- Cmcm Sr2Ta2O7(010) on P-4m2 AlGaAs2(100) [zincblende (110)]: r2SCAN+rVV10 work per unit area to separate the interface into two free surfaces 1.18 J/m^2, shortest distance across the interface 1.89 Å, interface dipole -1.91 eV
- orthorhombic BaNb2O6(010) on top of tetragonal CuGaS2(110): r2SCAN+rVV10 work per unit area to separate the interface into two free surfaces 0.793 J/m^2, shortest distance across the interface 1.90 Å, interface dipole -1.51 eV
- C2/c VS4(11-1) on R-3m RbTbS2(10-14): r2SCAN+rVV10 work per unit area to separate the interface into two free surfaces 0.331 J/m^2, shortest distance across the interface 3.06 Å, interface dipole 0.321 eV
- Li2O(110) (antifluorite type)/Hf(0001) interface: r2SCAN+rVV10 (remark: this method failed a lab check: a work of adhesion's change between two substrates) reversible work per unit area to separate the interface into two free surfaces 1.67 J/m^2, metal–substrate work of adhesion W_a (not exceeding 2σ_metal) 1.67 J/m^2, contact angle 103 degrees
- tetragonal ZnGeAs2(110) on top of cubic Si(110): r2SCAN+rVV10 work per unit area to separate the interface into two free surfaces 2.55 J/m^2, shortest distance across the interface 2.33 Å, interface dipole -0.237 eV
- orthorhombic Cu2ZnSiS4(010) on top of orthorhombic AgCu2PS4(010): r2SCAN+rVV10 work per unit area to separate the interface into two free surfaces 0.771 J/m^2, shortest distance across the interface 2.29 Å, interface dipole -0.203 eV
- tetragonal MoO2(101) on top of rhombohedral Bi(01-12), lattice match 2: r2SCAN+rVV10 work per unit area to separate the interface into two free surfaces 0.904 J/m^2, shortest distance across the interface 2.79 Å
- R-3m YOF(0001) on R-3m SrCN2(11-20): r2SCAN+rVV10 work per unit area to separate the interface into two free surfaces 0.639 J/m^2, shortest distance across the interface 2.39 Å, interface dipole 0.586 eV
- tetragonal MgSiAs2(110) on top of tetragonal La2O2Te(102): r2SCAN+rVV10 work per unit area to separate the interface into two free surfaces 0.88 J/m^2, shortest distance across the interface 1.68 Å, interface dipole 1.75 eV
- Ibam Ba2ZnAs2(010) on C2/m HgCdO2(100): r2SCAN+rVV10 work per unit area to separate the interface into two free surfaces 0.830 J/m^2, shortest distance across the interface 2.67 Å
- P63/mmc BN(0001) on P-3m1 MgBr2(0001): r2SCAN+rVV10 work per unit area to separate the interface into two free surfaces 0.257 J/m^2, shortest distance across the interface 3.49 Å, interface dipole -0.0665 eV
- double perovskite Ca3WO6(10-1) on top of rhombohedral NaInS2(10-14): r2SCAN+rVV10 work per unit area to separate the interface into two free surfaces 0.79 J/m^2, shortest distance across the interface 2.12 Å, interface dipole -0.10 eV